DFT results

When kappa-phase Zr<sub>9</sub>Mo<sub>4</sub>O<sub>3</sub> is calculated with DFT (r2SCAN), the ρ<sub>calc</sub> is 7.55 g/cm³, the energy above the convex hull of competing phases is -3 meV/atom, the cohesive energy of the solid is 6.32 eV atom⁻¹ and the Fermi-level density of states is 0.62 per eV per atom.
We ran rVV10 on CH<sub>4</sub>N<sub>2</sub>Se in #113 and found that its theoretical E<sub>g</sub>^dir is 3.253 eV.
When the (11-20) facet of Zr<sub>4</sub>Sn<sub>2</sub>CN in #164 (d<sub>slab</sub> = 8.3 Å) is calculated with hybrid DFT (HSE06) (remark: doubtful: it includes the strain energy of another functional's geometry), the E<sub>surf</sub> is 1.8 J m⁻².
We ran r2SCAN+rVV10 on Tl<sub>2</sub>Sc<sub>2</sub>PaSe<sub>6</sub> in #12 and found that its magnetic moment per atom is 0.0 μB/atom.
We ran DFT (PBEsol) on Ru2PtAl3 in Cmmm (remark: without LO-TO splitting) and found that its highest-frequency Γ mode without LO–TO splitting is 353 cm^-1.
We ran r2SCAN+rVV10 on Au<sub>5</sub>Ge<sub>2</sub>Te<sub>7</sub> in #5 and found that its orbital-resolved DOS at E<sub>F</sub> for Au 5d (eV⁻¹ per Au atom) is 0.17, its orbital-resolved DOS at E<sub>F</sub> for Ge 4s (eV⁻¹ per Ge atom) is 0.019, its orbital-resolved DOS at E<sub>F</sub> for Ge 4p (eV⁻¹ per Ge atom) is 0.059, its orbital-resolved DOS at E<sub>F</sub> for Te 5s (eV⁻¹ per Te atom) is 0.005 and its orbital-resolved DOS at E<sub>F</sub> for Te 5p (eV⁻¹ per Te atom) is 0.36.
We ran r2SCAN+rVV10 on Co2ZrGe2 in I4/mmm (+0.8% biaxial strain in the (110) plane) and found that its V/N is 14 Å3/atom.
When the Ce<sub>V</sub> defect in palmierite-type strontium orthovanadate (1 out of 4) is calculated with TM (remark: doubtful: it includes the strain energy of another functional's geometry), the ΔE<sub>sub</sub> is 3.2 eV.
We ran r2SCAN+rVV10 with HSE06 band edges on a P-62m Pd<sub>2</sub>Si(11-21)/I-42d AgGaTe<sub>2</sub>(110) Schottky contact (remark: this method failed a lab check: a barrier's change between two metals on one substrate) and found that its n-type Schottky barrier height is 0.51 eV and its p-type Schottky barrier height is 0.55 eV.
When CuIn3Se5 in P1 is calculated with r2SCAN+rVV10 and r2SCAN, the piezoelectric stress coefficient e<sub>33</sub> maximized over crystal orientation is 0.34 C/m2, the effective d<sub>33</sub> along the optimum direction is 6.1 pC/N, the maximum shear piezoelectric coefficient d is 10.1 pC/N, the hydrostatic charge coefficient d<sub>h</sub> (absolute value) is 2.2 pC/N, the maximum longitudinal g coefficient is 57.8 mV m/N and the max. coupling kt² is 1.5 %.
When Ba<sub>2</sub>CuAu<sub>6</sub>Bi in #12 is calculated with DFT (r2SCAN), the V/N is 26 Å3/atom.
We ran r2SCAN+rVV10 on SO<sub>2</sub>Cl<sub>2</sub> (sulfuryl chloride) in #43 and found that its average QTAIM charge of S is 2.93 e, its average QTAIM charge of Cl is -0.17 e and its average QTAIM charge of O is -1.29 e.
We ran DFT (r2SCAN) on MgGeTeO<sub>6</sub> in #163 (300 K) and found that its grain-interior phonon thermal conductivity parallel to a at 100 nm grain size is 9.4 W m⁻¹ K⁻¹, its phonon thermal conductivity in the b direction inside one 100 nm grain is 9.4 W m⁻¹ K⁻¹ and its lattice thermal conductivity along the c axis within a single 100 nm grain is 4.3 W m⁻¹ K⁻¹.
When Sr<sub>2</sub>Ag<sub>17</sub> in #166 is calculated with DFT (r2SCAN), the Ag–Ag nearest-neighbor distance is 2.78 angstrom and the minimum Sr–Ag interatomic distance is 3.40 angstrom.
When Na3NdTm2Se6 in C2/m is calculated with r2SCAN+rVV10 shifted to the HSE06 gap, the refractive index extrapolated to infinite wavelength is 2.37, the high-frequency dielectric constant is 5.61, the refractive index at a wavelength of 589 nm is 2.52, the birefringence Δn at long wavelengths is 0.135, the double refraction for 589 nm light is 0.183 and the Abbe number is 11.
When MgFeF4 in P-1 is calculated with r2SCAN+U, the elastic constant C<sub>45</sub> is -14.9 GPa, the elastic constant C<sub>46</sub> is 1.5 GPa and the elastic constant C<sub>56</sub> is 0.9 GPa.